Simulation summary

r2SCAN+rVV10 run on cubic Cs2CaMgCl6 [Fm-3m] finished: centre of the filled Cs p states = -5.76 eV
DFT-PBEsol run on orthorhombic CsBF4 [Pnma] finished: centre of the filled Cs p states = -3.50 eV, empty range of energy above the Cs p band = 1.25 eV
r2SCAN+rVV10 run on rhombohedral CsSrCl3 [R-3c] finished: centre of the filled Cs p states = -5.79 eV, height of the Cl p band's lower edge above the Cs p band's upper edge = 4.39 eV
DFT-r2SCAN run on rhombohedral Cs4CaMg3F12 [R-3m] finished: centre of the filled Cs p states = -4.29 eV